Simulation summary

CoPd7 in Fm-3m by r2SCAN+rVV10 → net magnetic moment 0.57 μB/atom